DFT results

| compound | functional | birefringence Δn calculated with HSE06 | n_HSE06 |
|---|---|---|---|
| 3R beta-copper(I) thiocyanate | HSE06, on the structure from r2SCAN, of the electrons alone, at long wavelengths | 0.463 | 2.006 |